Task: estimate the r2SCAN result for Cr1 Mo1 O6 V2 in R3 (remark: doubtful; other calculations of this phase find no net moment).
Answer: net magnetic moment 1.36 μB per formula unit

Q: What does r2SCAN give for GdBO3 in C2/c (remark: the magnetic order is undecided)?
A: The magnetic moment per formula unit is 0.00 μB.